weberite lead pyroantimonate [Ima2], conduction electrons / HSE06 + spin-orbit coupling / Seebeck coefficient α for a doping density of 1e+18/cm³ at 300 K: -492 μV/K / Seebeck coefficient α for a doping density of 1e+19/cm³ at 300 K: -299 μV/K / Seebeck coefficient α for a doping density of 1e+20/cm³ at 300 K: -135 μV/K / Seebeck coefficient α for a doping density of 1e+21/cm³ at 300 K: -37 μV/K
gamma-palladous chloride / r2SCAN+rVV10 / average self-force constant of Pd: 215 N/m / average self-force constant of Cl: 119 N/m
InGa$_{2}$F$_{9}$ [P321] / r2SCAN / modulus of rigidity: 35.9 GPa / elastic modulus: 76.1 GPa / Poisson's ratio ν: 0.06 / D$_{calc}$: 4.65 g/cm³ / bulk modulus: 18.0 GPa / universal anisotropy index (5G_V/G$_{R}$ + K$_{V}$/K$_{R}$ − 6): 4.4
Zr$_{2}$GaN [R$\bar{3}$m] / r2SCAN / Zr–N nearest-neighbor distance: 2.27 Å / Zr–Ga nearest-neighbor distance: 2.91 Å
LuSbI$_{6}$ [C2] / r2SCAN+rVV10 / E above hull: 3 meV atom⁻¹ / cohesive energy (E$_{coh}$): 2.96 eV per atom / D$_{calc}$: 5.31 g/cm³ / heat of formation with spin-orbit effects included: -0.932 eV per atom
SrNi$_{2}$V$_{2}$O$_{8}$ [R$\bar{3}$], neutral vanadium antisite on the Sr site, 52-atom cell, from the pure elements / HSE06 (remark: doubtful: it includes the strain energy of another functional's geometry) / defect formation enthalpy ΔH$_{f}$: 3.70 eV
AgScSe$_{2}$ [I$\bar{4}$2d], on the lattice of AgInSe2 / r2SCAN / lowest zone-center optical phonon frequency (negative if imaginary): 27.26 cm⁻¹
Ag2BiAsSe4 [Imma] / r2SCAN (remark: has imaginary modes) / frequency of the most unstable phonon mode: -118 cm⁻¹
romarchite (tin(II) oxide), Y replacing Sn paired with a vacancy on the Sn sublattice (YSn–VSn) / r2SCAN / binding energy of the complex (($\mathrm{Y_{Sn}}$-$\mathrm{V_{Sn}}$)′ from $\mathrm{Y_{Sn}}^{•}$ + $\mathrm{V_{Sn}}$′′, energy released on pairing): 0.70 eV
Pd4CuZn8 [Pmm2] / r2SCAN / imaginary part of the interband dielectric function at 0.5 eV: 104 / imaginary part of the interband dielectric function at 0.75 eV: 64 / imaginary part of the interband dielectric function at 1 eV: 29 / imaginary part of the interband dielectric function at 1.25 eV: 20 / imaginary part of the interband dielectric function at 1.5 eV: 21 / imaginary part of the interband dielectric function at 2 eV: 11
Ba$_{2}$Zn$_{3}$Sb$_{2}$O$_{2}$ [I4/mmm] / r2SCAN / electric field gradient V$_{zz}$ at Ba: 0.85 ×10²¹ V/m² / electric field gradient asymmetry η at the barium nucleus: 0.00 / Ba quadrupolar coupling magnitude: 4.87 MHz / highest Ba NQR frequency: 2.44 MHz / electric field gradient V$_{zz}$ at Sb: 5.46 ×10²¹ V/m² / electric field gradient asymmetry η at the antimony nucleus: 0.00
YAG (Y3Al5O12) [Ia-3d], Hf on Y's site / DD-RSH-CAM (remark: further charges may be stable) / (0/1+) level relative to the valence band maximum: 6.68 eV / donor ionization energy (0/1+): 1.47 eV / acceptor ionization energy (1−/0): 7.71 eV / (1−/0) level's depth below the conduction band minimum: 0.43 eV